formula & symmetry & system & functional & remark & result \\
\hline
monoclinic W2Re3S6Se4 & Cm, no. 8 & under 8 GPa & r²SCAN+D3(BJ) & - & density of states within about 0.4 eV of the Fermi level 0.273 states/eV per atom \\
tetragonal MgCu2SnTe4 & P-42m, no. 111 & - & BEEF-vdW & - & density of states within about 0.4 eV of the Fermi level 0.219 states/eV per atom \\
monoclinic Mn5Co2 & C2/c, no. 15 & - & r2SCAN meta-GGA & - & density of states within about 0.4 eV of the Fermi level 1.092 states/eV per atom; shear modulus (Hill average) 161.4 GPa; Young's modulus (Hill average) 412.2 GPa; Poisson's ratio (Hill average) 0.277; longitudinal speed of sound in a polycrystal 7.578 km/s; transverse speed of sound in a polycrystal 4.207 km/s \\
trigonal Zr6RhSb2 & P31m, no. 157 & Rh_i^0 defect, 27 atoms per supercell & optB88-vdW & - & density of states within about 0.4 eV of the Fermi level 0.804 states/eV per atom \\
orthorhombic Y2ScZn6Al6 & Fmmm, no. 69 & +1.2% strain applied along the [001] axis & DFT (PBEsol) & - & density of states within about 0.4 eV of the Fermi level 0.290 states/eV per atom; energy relative to the unstrained cell 1.179 meV/atom; uniaxial stress, positive in tension 1.572 GPa \\
cubic Ti4Cu3O12 & Im-3, no. 204 & - & r²SCAN+SOC & - & density of states within about 0.4 eV of the Fermi level 0.300 states/eV per atom \\
hexagonal PtAg3 & P-6m2, no. 187 & - & HSE06 hybrid DFT & - & density of states within about 0.4 eV of the Fermi level 0.279 states/eV per atom \\
rhombohedral MgHgIrCu3 & R3m, no. 160 & - & r2SCAN meta-GGA & - & density of states within about 0.4 eV of the Fermi level 0.402 states/eV per atom; highest zone-centre vibration of the computed cell 311.5 cm⁻¹; energy of mixing from Mg2IrCu3 and Hg2IrCu3 in the R-3m structure -35.23 meV/atom \\
MnIr2Al3 & P4/mmm & Ge substituting for Al (8-fold site), 1 in 12 & HSE06 hybrid DFT & - & density of states within about 0.4 eV of the Fermi level 0.227 states/eV per atom; spin polarisation near the Fermi level -45.32 %; net spin moment of the cell 12.28 μB; largest spin moment on one atom 3.630 μB \\
monoclinic SrCaPtCuAl4 & Pm, no. 6 & - & HSE06 hybrid DFT & - & density of states within about 0.4 eV of the Fermi level 0.347 states/eV per atom; energy of mixing from Sr2PtCuAl4 and Ca2PtCuAl4 in the Amm2 structure 7.221 meV/atom \\
tetragonal LaZnAl & P4/nmm, no. 129 & - & DFT-LDA & - & density of states within about 0.4 eV of the Fermi level 0.798 states/eV per atom \\
orthorhombic W2Mo2CrC5 & Amm2, no. 38 & O_C defect (site 4 of 5), 1 out of 25 & HSE06 hybrid DFT & - & density of states within about 0.4 eV of the Fermi level 0.125 states/eV per atom \\
MgTiRuIr & Imm2 & - & SCAN+rVV10 & - & density of states within about 0.4 eV of the Fermi level 0.652 states/eV per atom \\
tetragonal ordered Ca3Mg0.5Cd1.5Al & I4mm, no. 107 & - & SOGGA & - & density of states within about 0.4 eV of the Fermi level 0.603 states/eV per atom \\
monoclinic Sc5ZrRu6 & C2/m, no. 12 & Ta_Sc defect (site 3 of 3), 1 out of 10 & DFT-LDA & - & density of states within about 0.4 eV of the Fermi level 0.731 states/eV per atom \\
cubic ZrMnZn4 & F-43m, no. 216 & - & DFT-LDA & - & density of states within about 0.4 eV of the Fermi level 0.415 states/eV per atom; spin polarisation near the Fermi level -78.46 %; shear modulus (Hill average) 80.24 GPa; Young's modulus (Hill average) 203.3 GPa; elastic constant C11 253.7 GPa; elastic constant C12 91.50 GPa \\
tetragonal YFeB & P4/nmm, no. 129 & - & r2SCAN meta-GGA & - & density of states within about 0.4 eV of the Fermi level 0.575 states/eV per atom; spin polarisation near the Fermi level -30.19 %; largest spin moment on one atom 1.839 μB \\
orthorhombic ordered Hf0.25Zr0.5Ti1.25N & Pmm2, no. 25 & Sn_Ti defect (site 4 of 4), 1 out of 15 & SCAN+rVV10 & - & density of states within about 0.4 eV of the Fermi level 0.503 states/eV per atom \\
AlB2-type niobium diboride & P6/mmm, no. 191 & Mg_Nb defect, 1 out of 8 & DFT (PBEsol) & - & density of states within about 0.4 eV of the Fermi level 0.291 states/eV per atom \\
cubic Sr2TiAlO6 & Fm-3m, no. 225 & V_Sr^0 defect, 40 atoms per supercell & HSE06 hybrid DFT & - & density of states within about 0.4 eV of the Fermi level 0.456 states/eV per atom \\
orthorhombic FeNiGa6 & Pmn21, no. 31 & - & DFT (PBEsol) & - & density of states within about 0.4 eV of the Fermi level 0.341 states/eV per atom; energy of mixing from NiGa3 and FeGa3 in the P42/mnm structure -12.66 meV/atom \\
monoclinic HfTaSe2Te2 & P2/m, no. 10 & Bi_Hf defect, 1 out of 4 & HISS & - & density of states within about 0.4 eV of the Fermi level 0.292 states/eV per atom \\
trigonal Ti2VC2Si & P3m1, no. 156 & - & DFT-LDA & - & density of states within about 0.4 eV of the Fermi level 0.371 states/eV per atom \\
trigonal Hf2TaVS8 & P3m1, no. 156 & at the lattice parameters of Hf2TaZrS8 & r2SCAN meta-GGA & doubtful & density of states within about 0.4 eV of the Fermi level 0.349 states/eV per atom \\
Hf2InTe4 & P2/m & neutral In-on-Hf antisite (site 2 of 2), 28-atom cell & r²SCAN+SOC & - & density of states within about 0.4 eV of the Fermi level 0.328 states/eV per atom \\
Pt8GaCu7 & P2/m & far pair & HSE06 hybrid DFT & - & density of states within about 0.4 eV of the Fermi level 0.335 states/eV per atom \\
monoclinic ordered In1.5Ga1.5N2As & Cm, no. 8 & V_In^0 defect (next to 1 As and 3 N), 36 atoms per supercell & DFT (PBEsol) & - & density of states within about 0.4 eV of the Fermi level 0.121 states/eV per atom \\
hexagonal La2AuZnSi2 & P-6m2, no. 187 & - & optB88-vdW & - & density of states within about 0.4 eV of the Fermi level 0.685 states/eV per atom \\
monoclinic Ag3Cu2InSn2 & Pm, no. 6 & Cd_Ag defect (next to 2 Ag, 4 Cu, 2 In and 3 Sn), 1 out of 12 & DFT (PBEsol) & - & density of states within about 0.4 eV of the Fermi level 0.316 states/eV per atom \\
tetragonal MgTa2Pd9 & P4/mmm, no. 123 & Ta_Pd^0 defect (site 3 of 4), 24 atoms per supercell & r²SCAN+D3(BJ) & - & density of states within about 0.4 eV of the Fermi level 0.362 states/eV per atom \\
monoclinic Pd3Ni3Ag2Sn4 & P2/m, no. 10 & V_Sn^0 defect (site 2 of 2), 24 atoms per supercell & HISS & - & density of states within about 0.4 eV of the Fermi level 0.325 states/eV per atom \\
MAX-phase chromium aluminum carbide & - & Ir_Al defect, 1 out of 8 & DFT (PBEsol) & - & density of states within about 0.4 eV of the Fermi level 0.859 states/eV per atom; spin polarisation near the Fermi level -0.86 %; net spin moment of the cell 1.385 μB; largest spin moment on one atom 0.438 μB \\